1. potassium selenate (No. 62): r2SCAN (remark: has imaginary modes; without LO-TO splitting) maximum zone-center phonon frequency (no LO-TO splitting) 904 1/cm
2. CsMgPO<sub>4</sub>·6H<sub>2</sub>O (No. 186): r²SCAN with spin–orbit coupling valence-band spin splitting 1 meV, energy separation of the spin-split conduction bands 0.00 meV
3. IrAgTl<sub>2</sub>Cl<sub>6</sub> (No. 164): r2SCAN volume 28.0 Å3/atom
4. Al2SSe2 (Imm2): r2SCAN (remark: doubtful: two programs disagree under PBEsol) average nearest-neighbour interatomic distance 2.280 Å, b lattice parameter 11.40 Å
5. Ac2MgMoO6 (P-1): r²SCAN+U VB1–VB2 splitting in the spin channel of the VBM 0.00 eV
6. Zr2AuIn2 (I41/amd): r2SCAN crystal density 8.90 g cm⁻³, energy relative to competing phases 183 meV atom⁻¹, cohesive energy of the solid 4.28 eV per atom, density of states at the Fermi energy 0.65 per eV per atom
7. Sn<sub>3</sub>InAu<sub>10</sub>Co<sub>2</sub> (No. 8), spins ferromagnetic: HSE06 (remark: doubtful: it relaxed to a cell whose proportions differ from the given one's by over 8%) density of states within about 0.4 eV of the Fermi energy 0.244 states/eV per atom, spin polarization near E<sub>F</sub> -2.40 %, largest single-site spin moment (m<sub>max</sub>) 2.006 Bohr magnetons
8. Ga<sub>27</sub>As<sub>26</sub>N (No. 216): r2SCAN avg. Bader vol. (Ga) 16.4 Å³, avg. Bader vol. (As) 28.5 Å³, avg. Bader vol. (N) 16.8 Å³
9. Al<sub>3</sub>Ru (No. 136): r²SCAN shifted to the HSE06 gap calculated blueshift of the absorption onset from the bandgap 0.87 eV, photon energy at which the direct absorption coefficient reaches 10 μm⁻¹ 1.44 eV, optical absorption coefficient for vertical transitions at a wavelength of 589 nm 36 per μm, ideal solar cell efficiency for a 0.5 μm thick absorber with direct absorption only 6.8 %
10. NiMgF<sub>5</sub> (No. 14): r²SCAN+U mean-field critical temperature 74 K, Weiss temperature -70 K
11. Sc<sub>4</sub>Ba<sub>3</sub>O<sub>9</sub> (No. 166), lanthanum replacing barium (LaBa), site 6c at 0 0 0.42: r²SCAN with HSE06 band edges (+/0) donor level above the valence band 4.02 eV, (+/0) donor level below the conduction band 0.93 eV, (0/-) acceptor level above the valence band 4.84 eV, (0/-) acceptor level below the conduction band 0.11 eV
12. Pd<sub>6</sub>GeSb (No. 123): r2SCAN partial DOS of Pd 4d states at E<sub>F</sub> per eV and Pd atom 0.28, partial DOS of Ge 4s states at E<sub>F</sub> per eV and Ge atom 0.028, partial DOS of Ge 4p states at E<sub>F</sub> per eV and Ge atom 0.36, partial DOS of Sb 5s states at E<sub>F</sub> per eV and Sb atom 0.040, partial DOS of Sb 5p states at E<sub>F</sub> per eV and Sb atom 0.63
13. melt-quenched amorphous GeS (atomic ratio Ge:S = 44:56): r²SCAN+rVV10 (remark: a learned potential made the glass; its conductivities tend to be high) Cahill–Pohl κ<sub>min</sub> at 300 K 0.44 W m⁻¹ K⁻¹, high-temperature minimum thermal conductivity (Cahill model) 0.45 W m⁻¹ K⁻¹, longitudinal elastic wave speed 3.24 km s⁻¹, S-wave velocity 1.85 km s⁻¹
14. zinc-blende beryllium selenide, interstitial selenium (Se<sub>i</sub>), in the growth that favours it most: r²SCAN with HSE06 band edges defect formation energy at mid-gap 4.08 eV
15. RhHfP (No. 62), +1.5% biaxial strain in the (001) plane: r2SCAN density of states within about 0.4 eV of the Fermi energy 0.198 states/eV per atom, energy relative to the unstrained structure 7.733 meV atom⁻¹, half-trace of the in-plane stress tensor (compression negative) 5.407 GPa
16. copper hydroxide phosphate (No. 14): r²SCAN+U E_above_hull 0.0 meV atom⁻¹, crystal density 4.00 g cm⁻³ [lab value: Cu2(PO4)(OH) (libethenite, Pnnm): density = 3.972 g/cm³ (X-ray density)]
17. LaNiPdP2 (P4/nmm): r2SCAN magnitude of C<sub>Q</sub>(Ni) 1.79 MHz, frequency of the uppermost Ni NQR line 0.893 MHz
18. C<sub>3</sub>H<sub>3</sub>BrN<sub>2</sub>O<sub>3</sub> (No. 11): LDA volume 10.7 Å3/atom
19. Nb12WO33 (C2): r2SCAN E_above_hull 0.0 meV atom⁻¹, cohesive energy of the solid 6.73 eV per atom, crystal density 4.75 g cm⁻³, formation energy per atom including spin-orbit coupling -2.842 eV per atom
20. Fe<sub>4</sub>Cs<sub>7</sub>Te<sub>8</sub> (No. 9): r2SCAN Weiss temperature 269 K
21. Co<sub>2</sub>Fe<sub>5</sub> (No. 166): r2SCAN ω<sub>p</sub> 6.19 eV, rms band velocity at the Fermi level 7.82 ×10⁵ m/s, bulk resistivity × electron mean free path 11.7 ×10⁻¹⁶ Ω m², minimum unscreened plasma frequency 5.99 eV, largest principal plasma frequency 6.30 eV, ρ<sub>0λ</sub> along the best axis 11.1 ×10⁻¹⁶ Ω m²
22. C<sub>34</sub>H<sub>22</sub>S<sub>4</sub> (No. 12): r²SCAN+rVV10 electric field gradient V<sub>zz</sub> at S 17.7 ×10²¹ V/m², EFG asymmetry parameter η at the S site 0.77, magnitude of C<sub>Q</sub>(S) 29.8 MHz, frequency of the uppermost S NQR line 16.3 MHz
23. kukharenkoite-(La) (Ba<sub>2</sub>LaC<sub>3</sub>O<sub>9</sub>F): r2SCAN (remark: without LO-TO splitting) maximum zone-center phonon frequency (no LO-TO splitting) 1506 1/cm
24. Pb<sub>3</sub>Sr<sub>2</sub> (No. 127): r2SCAN compression modulus 34 GPa